Task: estimate the r2SCAN result for Fe2Pd3Ni (space group C2/m).
Answer: volume 13.5 Å³/atom